First-principles data

* zinc zirconate [R-3c]: GW (G0W0@r2SCAN) theoretical energy gap 5.7 eV
* Ag2Fe(BO3)2 [P-1]: r2SCAN+U elastic modulus c24 -38.0 GPa, elastic modulus c25 -1.4 GPa, elastic modulus c26 17.9 GPa, elastic modulus c34 -1.1 GPa, elastic modulus c35 17.8 GPa, elastic modulus c36 4.1 GPa
* Sc2PtGa3 [Fmmm]: r²SCAN ωp 3.87 eV, Fermi-surface rms average of vF 4.82 ×10⁵ m/s, ρλ 17.0 ×10⁻¹⁶ Ω m², ħω_p,min 2.77 eV, maximum plasma frequency 5.12 eV, ρ × λ (best axis) 10.2 ×10⁻¹⁶ Ω m²
* Hf2ZrN4 [Pnma], (001) surface: r2SCAN+rVV10 surface ionization potential (IP) 5.4 eV